Computed values

With PET-OMat-S (machine-learned potential), we obtain for monoclinic NaAgSeTe$_{2}$ (space group C2/c, #15) a unit-cell volume (Z = 4) of 624.0 Å³.
With PBEsol+D3, we obtain for trigonal RbCdBiI$_{6}$ (space group P312, #149) a unit cell volume of 386.7 Å³, a number of atoms in the cell of 9 and a volume per atom of 42.96 Å³.
Calculations on wurtzite AgI with r2SCAN0 yield a cell volume V (Z = 2) of 143.2 Å³.
Calculations on triclinic Bi$_{8}$In$_{3}$IrTa$_{3}$AsO$_{28}$ (space group P1, #1) with HSE06 yield a conventional cell volume of 610.7 Å³ and a number of formula units Z of 1.